r²SCAN run on DyCoC [P42/mmc] finished: bulk modulus K = 139 GPa
r2SCAN+U run on SrCaCrNbO6 [Pc, #7] finished: bulk modulus K = 179 GPa
r²SCAN run on BiAl(PO4)2 [C2/m] finished: bulk modulus K = 109 GPa
r2SCAN+rVV10 run on ordered ScSiTe1.5S1.5 [P1, #1] finished: bulk modulus K = 28 GPa
PET-OMat-S (machine-learned potential) run on Fe5Mn6Ge [Immm, #71] finished: bulk modulus K = 114 GPa
PBEsol run on BaCuTe2 [P4/nmm] finished: bulk modulus K = 41 GPa
r²SCAN run on Ho5Os4Ge10 [P4/mbm, #127] finished: bulk modulus K = 129 GPa
r²SCAN run on NbAu [Cmme, #67] finished: bulk modulus K = 166 GPa